First-principles data

Task: estimate the DFT (r2SCAN) result for Y3Mg3CuAgAu (P-6).
Answer: unscreened plasma energy of the conduction electrons 3.88 eV, smallest principal value of unscreened ħω_p 3.28 eV, lowest plasmon excitation energy 11.77 eV, quasi-static Q<sub>LSPR</sub> (−ε<sub>1</sub>/ε<sub>2</sub>) at 633 nm 0.64, solar absorptance of an opaque sample 34 % and T<sub>vis</sub> of a 10 nm film 31 %

Task: estimate the PBE0 result for Al on Zr's site next to La on Zr's site in HfZrO4 (Pc) (an ordered alloy) (remark: the host may rearrange around Al_Zr–La_Zr(0)).
Answer: binding energy E<sub>b</sub> (positive means attraction) for (Al<sub>Zr</sub>–La<sub>Zr</sub>) (q = 0) from Al<sub>Zr</sub> (q = 0) + La<sub>Zr</sub> (q = 0) 1.58 eV

Task: estimate the r2SCAN+rVV10 result for KGdAuSe<sub>3</sub> (#63).
Answer: DOS at the Fermi level (SOC included) 0.61 per eV per atom

Q: What does HSEsol give for TiPt<sub>2</sub>S<sub>3</sub>Se<sub>3</sub> (#156) ((0001) plane strained biaxially by +1.6%)?
A: The theoretical band-gap energy is 0.71 eV.

Q: What does DFT (r2SCAN) give for K2ThF6 (P-62m, No. 189)?
A: The effective hole mass parallel to the ab plane is 18 m_e and the m<sub>h</sub>* (∥ c) is 4.1 m_e.

Q: What does DFT (r2SCAN) give for YBiO<sub>3</sub> (#161)?
A: The heat of formation is -2.53 eV/atom.

Task: estimate the DFT (r2SCAN) result for the 121Sb Mössbauer spectrum of FrSb(PO4)2 (P-3).
Answer: isomer shift at Sb nuclei (InSb standard) 9.45 mm/s, quadrupole coupling eQV_zz at the Sb site 0.04 mm/s, electric field gradient V<sub>zz</sub> at Sb -0.099 ×10²¹ V/m² and η<sub>Q</sub>(Sb) 0.00

Q: What does HSE06 + SOC give for p-type carriers in BaSrMgWO<sub>6</sub> (#216)?
A: The S at carrier concentration 1e+18 cm⁻³ and T = 300 K is 736 μV K⁻¹, the S at carrier concentration 1e+19 cm⁻³ and T = 300 K is 538 μV K⁻¹, the S at carrier concentration 1e+20 cm⁻³ and T = 300 K is 342 μV K⁻¹ and the S at carrier concentration 1e+21 cm⁻³ and T = 300 K is 159 μV K⁻¹.

Task: estimate the DFT (r2SCAN) result for Pd2AgSb2 (C2/m).
Answer: unscreened plasma energy of the conduction electrons 5.03 eV, smallest principal value of unscreened ħω_p 4.22 eV, lowest plasmon excitation energy 13.24 eV, quasi-static Q<sub>LSPR</sub> (−ε<sub>1</sub>/ε<sub>2</sub>) at 633 nm 0.75, solar absorptance of an opaque sample 33 % and T<sub>vis</sub> of a 10 nm film 29 %

Q: What does DFT (PBEsol) give for VMo<sub>3</sub>N<sub>4</sub> (#186)?
A: The shear modulus of elasticity is 223 GPa and the elastic modulus is 555 GPa.

Task: estimate the r2SCAN+rVV10 result for a (010)-oriented surface of BaSn<sub>2</sub>S<sub>5</sub> (#56) (BaS termination above S, from the bulk band edges).
Answer: surface electron affinity (EA) 2.91 eV

Task: estimate the HSE06 + SOC result for BaPd2Se4 (P21/m).
Answer: intrinsic carrier conc. (T = 600 K) 2e+15 cm^-3 and intrinsic carrier conc. (T = 900 K) 1.4e+17 cm^-3

Task: estimate the DFT (r2SCAN) result for a neutral Ru vacancy in Ru3IrO8 (Immm) (site 4f at 0.25 0.5 0, Ru-rich).
Answer: E<sub>form</sub> 4.26 eV

Q: What does r2SCAN+rVV10 give for AlHTe (P1)?
A: The energy above the ground-state hull is 48 meV/atom, the cohesive energy of the solid is 3.14 eV/atom, the crystallographic density D<sub>x</sub> is 3.29 g/cm3 and the formation energy with SOC is -0.273 eV/atom.

Q: What does r2SCAN+rVV10 give for single-layer Bi<sub>2</sub>Te<sub>3</sub> in contact with RuO<sub>2</sub> (110)?
A: The unrelaxed W<sub>sep</sub> is 0.539 J m-2, the interfacial spacing is 2.02 Å, the WF of the contact is 5.50 eV and the change in E<sub>vac</sub> after adding the 2D layer is -0.781 eV.

Task: estimate the DD-PBE0 result for NaCdF<sub>3</sub> (#161) (+1% uniaxial deformation along [11-20]).
Answer: theoretical band-gap energy 8.31 eV